crystal & space group & functional & energy above hull (E$_{hull}$) [meV/atom] & cohesive energy of the solid [eV per atom] & Fermi-level density of states [per eV per atom] & Sommerfeld constant without mass enhancement [mJ/(mol K²)] & ρ [g/cm³] \\
\hline
Ca$_{3}$Rh$_{4}$Ge$_{13}$ & Pm-3n & r²SCAN & 89 & 4.35 & 0.38 & 17.8 & 6.68 \\